Q: What does r2SCAN give for orthorhombic ordered Mg0.5Zn0.5F2 (Pnc2, #30) (temperature: 300 K)?
A: The lattice thermal conductivity (κ_l) along [100] is 6.4 W/m·K, the lattice thermal conductivity κ_l in the b direction is 5.9 W/m·K and the phonon thermal conductivity parallel to c is 6.7 W/m·K.

Task: estimate the r2SCAN+rVV10 result for cubic Pb6GeO8 (F-43m, #216).
Answer: D_calc 7.80 g/cm^3, energy relative to competing phases 26 meV/atom and cohesive energy 4.42 eV/atom

Q: What does r2SCAN with HSE06 band edges give for a vacancy on the rhodium sublattice in rhombohedral rhodium trifluoride (RhF3) (R-3c, #167)?
A: The number of singly occupied orbitals in the +1 charge state is 4, the number of singly occupied orbitals in the 0 charge state is 3, the number of singly occupied orbitals in the -1 charge state is 2, the number of singly occupied orbitals in the -2 charge state is 1 and the number of singly occupied orbitals in the -3 charge state is 0.00.

Q: What does r2SCAN give for tetragonal MgCr2B2 (I4/mmm, #139) (spin-restricted)?
A: The formation energy from the elements is 0.1 eV/atom.

Task: estimate the r2SCAN+rVV10 result for monoclinic La4Bi2SbTe (P2/m, #10).
Answer: average La Bader charge 1.56 e, average Bi Bader charge -1.59 e, average Sb Bader charge -1.67 e and average Te Bader charge -1.38 e

Task: estimate the r2SCAN with HSE06 band edges result for a vacancy on the sulfur sublattice in orthorhombic CuPdSbS3 (P212121, #19) (Wyck. 4a, frac. coords. 0.22 0.13 0.91, most defect-favoring growth limit).
Answer: midgap formation energy 1.44 eV

Q: What does r2SCAN give for Ga-jadeite (NaGaSi2O6)?
A: The magnitude of e²qQ/h at the Ga site is 3.99 MHz, the highest NQR transition frequency for Ga is 2.00 MHz, the V_zz(Si) is -3.09 ×10²¹ V/m² and the η_Q(Si) is 0.18.

Task: estimate the r2SCAN result for monoclinic Zr8Co2Zn (C2/m, #12).
Answer: 4d-projected local density of states at the Fermi level per eV per zirconium atom 0.50, 3d-projected local density of states at the Fermi level per eV per cobalt atom 0.38 and 3d-projected local density of states at the Fermi level per eV per zinc atom 0.013

Task: estimate the vdW-DF3-opt2 result for the (100) surface of GaAlBAs3 (Imm2) (7.5 Å film).
Answer: surface EA 4.7 eV

Task: estimate the r2SCAN result for monoclinic LiYbW2O8 (P2/c, #13).
Answer: theoretical band gap 0.9 eV

Task: estimate the SevenNet-0 (machine-learned potential) result for W7Ir (C2/m).
Answer: lowest ω_opt(Γ) (< 0 if imaginary) 27.09 cm⁻¹

Q: What does r2SCAN give for triclinic Cs3La(N3)6 (P-1, #2)?
A: The ∂E_g/∂p is 60.3 meV/GPa, the theoretical band-gap deformation potential dE_g/d ln V is -1.32 eV, the theoretical V(∂E_g^dir/∂V) is -1.59 eV and the bulk modulus −V(∂P/∂V) is 21.9 GPa.

Task: estimate the r2SCAN result for Sr2AlIrS5 (Pnma).
Answer: cell volume per atom 22 Å³/atom

Task: estimate the r2SCAN result for Co4Ni5 (I4/m).
Answer: DOS(E_F) 0.94 per eV per atom

Task: estimate the HSE06 result for tetragonal YTiMoIr2 (I-4m2, #119).
Answer: mean density of states in a window of roughly ±0.2 eV centred on E_F 0.565 states/eV per atom

Q: What does r2SCAN give for orthorhombic Li3RhH6 (Pnma, #62) (remark: has imaginary modes)?
A: The most imaginary phonon frequency is -194 cm⁻¹, the max. phonon frequency is 2111 cm⁻¹ and the frequency of the highest longitudinal optical (LO) mode at the Γ point is 2110 cm⁻¹.